TaVMo14 (Cmmm, orthorhombic); DFT-r2SCAN; mean Bader basin volume V_Bader of Ta: 14.9 Å3; mean Bader basin volume V_Bader of V: 11.0 Å3; mean Bader basin volume V_Bader of Mo: 16.0 Å3
NiRh2Pt (P4/mmm, tetragonal); DFT-r2SCAN; mean Bader basin volume V_Bader of Ni: 10.1 Å3; mean Bader basin volume V_Bader of Rh: 13.9 Å3; mean Bader basin volume V_Bader of Pt: 16.2 Å3